Calculated properties

When Br<sub>4</sub>I<sub>3</sub>SeV<sub>3</sub> (space group #1) is calculated with r²SCAN+U+rVV10, the d<sub>NN</sub>(V–Se) is 2.45 Å, the d<sub>NN</sub>(V–Br) is 2.54 Å and the d<sub>NN</sub>(V–I) is 2.72 Å.
We ran r2SCAN on Ba<sub>2</sub>N<sub>2</sub>Ni (space group #139) and found that its d<sub>NN</sub>(Ni–N) is 1.74 Å and its d<sub>NN</sub>(Ba–N) is 2.80 Å.
We ran r2SCAN on Ca4Ir2Zn3 (space group C2/m) and found that its d<sub>NN</sub>(Ir–Zn) is 2.52 Å and its d<sub>NN</sub>(Ca–Ir) is 2.82 Å.
When ClNaO<sub>3</sub>U (space group #11) is calculated with r²SCAN+rVV10, the d<sub>NN</sub>(U–O) is 1.82 Å, the d<sub>NN</sub>(Na–O) is 2.44 Å and the d<sub>NN</sub>(Na–Cl) is 2.85 Å.
When B<sub>3</sub>F<sub>12</sub>La (space group #176) is calculated with r2SCAN, the d<sub>NN</sub>(B–F) is 1.33 Å and the d<sub>NN</sub>(La–F) is 2.46 Å.
We ran r2SCAN on lithium calcium orthosilicate (space group #121) and found that its d<sub>NN</sub>(Si–O) is 1.64 Å, its d<sub>NN</sub>(Li–O) is 1.95 Å and its d<sub>NN</sub>(Ca–O) is 2.39 Å.
When Ag<sub>2</sub>AuCa<sub>3</sub> (space group #65) is calculated with r2SCAN, the d<sub>NN</sub>(Ca–Au) is 3.10 Å and the d<sub>NN</sub>(Ca–Ag) is 3.16 Å.
When Ag<sub>3</sub>AuSr (space group #63) is calculated with r2SCAN, the d<sub>NN</sub>(Ag–Au) is 2.70 Å, the distance between nearest silver atoms is 2.77 Å and the d<sub>NN</sub>(Sr–Au) is 3.25 Å.
We ran r²SCAN+U on CuO<sub>6</sub>Pd<sub>2</sub>Pt (space group #65) and found that its d<sub>NN</sub>(Pt–O) is 1.94 Å, its d<sub>NN</sub>(Pd–O) is 1.99 Å and its d<sub>NN</sub>(Cu–O) is 2.11 Å.
When AgZnZr<sub>2</sub> (space group #99) is calculated with r2SCAN, the d<sub>NN</sub>(Ag–Zn) is 2.69 Å, the d<sub>NN</sub>(Zr–Zn) is 2.98 Å and the d<sub>NN</sub>(Zr–Ag) is 3.07 Å.
We ran r2SCAN on Mn<sub>2</sub>S<sub>4</sub>Y (space group #2) and found that its d<sub>NN</sub>(Mn–S) is 2.39 Å and its d<sub>NN</sub>(Y–S) is 2.68 Å.
When Cu<sub>2</sub>La<sub>8</sub>Mg (space group #12) is calculated with r2SCAN, the d<sub>NN</sub>(La–Cu) is 2.81 Å and the d<sub>NN</sub>(La–Mg) is 3.37 Å.